{"formula": "CaC", "sg": "Immm", "xc": "r²SCAN", "volume of the conventional unit cell (8 atoms) [Å³]": 139.4}
{"formula": "ThCuSiTe", "sg": "P4/nmm", "xc": "r²SCAN", "volume of the conventional unit cell (Z = 2) [Å³]": 181.1, "volume per atom [Å³]": 22.64}
{"formula": "Sb2Te2S", "sg": "R-3m", "xc": "vdW-DF3-opt2", "unit cell volume (hexagonal axes) [Å³]": 894.0, "number of atoms in the cell": 30}
{"formula": "GaN2Sc", "sg": "Cm", "xc": "LDA", "volume of the conventional unit cell [Å³]": 289.8, "number of formula units Z": 6}
{"formula": "Ag2AuIn6Ni3", "sg": "R-3", "xc": "BEEF-vdW", "cell volume V (hexagonal axes, 36 atoms) [Å³]": 768.1, "volume per atom [Å³]": 21.34}
{"formula": "MgY6Ru5", "sg": "Immm", "xc": "r²SCAN", "unit-cell volume [Å³]": 490.4, "number of formula units Z": 2}
{"formula": "AlAsGa4P4", "sg": "Imm2", "xc": "PET-OMat-S (machine-learned potential)", "conventional cell volume [Å³]": 428.0, "number of formula units Z": 2}
{"formula": "NiPd2PtS8", "sg": "C2/m", "xc": "rev-vdW-DF2", "unit-cell volume [Å³]": 454.8, "number of formula units Z": 2, "volume per atom [Å³]": 18.95}
{"formula": "BaSrZrTiO6", "sg": "F-43m", "xc": "PBEsol", "cell volume V [Å³]": 529.0, "number of formula units Z": 4, "volume per atom [Å³]": 13.22}
{"formula": "LaN3W", "sg": "R3c", "xc": "HSE06", "conventional cell volume (hexagonal axes, 30 atoms) [Å³]": 384.9}
{"formula": "Cs2S3Si", "sg": "C2/m", "xc": "r²SCAN", "cell volume (24 atoms) [Å³]": 810.5}
{"formula": "CsNaSb", "sg": "I4/mmm", "xc": "PET-MAD-S 1.6 (machine-learned potential)", "cell volume V [Å³]": 500.4, "number of formula units Z": 4}
{"formula": "Al5GaN5P", "sg": "Cm", "xc": "PBEsol", "volume of the conventional unit cell (Z = 2) [Å³]": 286.1}
{"formula": "Cd2Hg2ZnTe5", "sg": "I-4m2", "xc": "r²SCAN", "volume of the unit cell [Å³]": 679.8, "number of atoms in the cell": 20}
{"formula": "AgCaO4P", "sg": "Cmcm", "xc": "r²SCAN", "unit cell volume [Å³]": 359.8, "number of formula units Z": 4}
{"formula": "Y2PdGa", "sg": "P21/m", "xc": "r²SCAN", "cell volume V (Z = 2) [Å³]": 184.6}
{"formula": "C14Rb2Te3", "sg": "P1", "xc": "r²SCAN+rVV10", "unit-cell volume [Å³]": 380.9, "number of atoms in the cell": 19}
{"formula": "C14 Al2Hf", "sg": "P6_3/mmc", "xc": "r²SCAN0", "unit cell volume (Z = 4) [Å³]": 204.5}
{"formula": "Zn3(PO4)2", "sg": "Aea2", "xc": "r²SCAN", "unit cell volume (52 atoms) [Å³]": 616.2, "volume per atom [Å³]": 11.85}
{"formula": "LiSb3O4F2", "sg": "Amm2", "xc": "PBEsol", "remark": "doubtful: two programs disagree under PBEsol", "cell volume (20 atoms) [Å³]": 311.1}
{"formula": "Ti2Co2NiSi4", "sg": "P3m1", "xc": "PBEsol", "cell volume V [Å³]": 123.0, "number of atoms in the cell": 9}
{"formula": "ReO2", "sg": "P21/c", "xc": "r²SCAN", "unit cell volume [Å³]": 188.5, "number of atoms in the cell": 18}
{"formula": "LaS4Sr2Tl", "sg": "P2/m", "xc": "r²SCAN+rVV10", "unit cell volume (8 atoms) [Å³]": 221.6}
{"formula": "Hg2LaMg2", "sg": "Fmmm", "xc": "HSE06", "cell volume [Å³]": 511.1, "number of formula units Z": 4, "volume per atom [Å³]": 25.56}